- MgO (Fm-3m), Ga on Mg's site next to Na on Mg's site: r²SCAN lowest energy found at a separation of 4.21 Å relative to the nearest-neighbor pair (charge state 0) -0.07 eV
- CoFe2Pt3 (P2/m): HSE06 cell volume per atom 14.2 Å3/atom